| Crystal | Space group | Functional | Result |
|---|---|---|---|
| S<sub>2</sub>Se<sub>4</sub>Sn<sub>3</sub> | P3m1, trigonal | SevenNet-l3i5+D3(BJ) (machine-learned potential) | unit cell volume (9 atoms) 225.3 Å³ |
| Bi<sub>2</sub>Sb<sub>2</sub>Se<sub>3</sub>Te<sub>3</sub> | C2/m, monoclinic | PBE+D3(BJ) | unit cell volume (20 atoms) 596.6 Å³ |
| AgCNTe | Pnnm, orthorhombic | r2SCAN | unit cell volume (16 atoms) 412.1 Å³ |
| lanthanum iridium boride LaIr<sub>3</sub>B<sub>2</sub> | P6/mmm, hexagonal | PET-MAD-S 1.6 (machine-learned potential) | unit cell volume (Z = 1) 82.74 Å³ |
| intermetallic Ba<sub>5</sub>Zn<sub>4</sub>Al | P4/mmm, tetragonal | r2SCAN | unit cell volume 342.6 Å³; number of atoms in the cell 10; volume per atom 34.26 Å³ |
| HfTiSi3Ge | Cm | PET-OMat-S (machine-learned potential) | unit cell volume 379.9 Å³; number of formula units Z 4 |
| Y6PbGeC2 | Fm-3m | WC | unit cell volume 890.8 Å³; number of atoms in the cell 40 |
| copper tin telluride Cu<sub>2</sub>SnTe<sub>3</sub> | Imm2, orthorhombic | r²SCAN+SOC | unit cell volume (12 atoms) 345.0 Å³ |
| ordered Si<sub>0.25</sub>Ge<sub>0.75</sub>C | Cm, monoclinic | PET-OMat-S (machine-learned potential) | unit cell volume (48 atoms) 563.9 Å³ |
| Tl2PbP4O12 | I-4 | r2SCAN | unit cell volume (38 atoms) 594.7 Å³ |
| ordered Cd<sub>0.75</sub>Hg<sub>0.25</sub>Se | Pm-3m, cubic | PBEsol | unit cell volume 179.4 Å³; number of atoms in the cell 8 |
| Ba2Ag3InSn4 | P-4m2 | r2SCAN | unit cell volume 275.4 Å³; number of atoms in the cell 10 |
| barium scandium niobium oxide Ba<sub>2</sub>ScNbO<sub>6</sub> | P4/mmm, tetragonal | rSCAN | unit cell volume (10 atoms) 141.5 Å³ |
| alpha-WB | I41/amd | r2SCAN | unit cell volume 165.4 Å³; number of atoms in the cell 16; volume per atom 10.34 Å³ |
| intermetallic Ba<sub>4</sub>Al | I4/m, tetragonal | PBEsol | unit cell volume 473.8 Å³; number of formula units Z 2; volume per atom 47.38 Å³ |
| O<sub>2</sub>Si | I4/m, tetragonal | r2SCAN | unit cell volume 225.6 Å³; number of atoms in the cell 24; volume per atom 9.400 Å³ |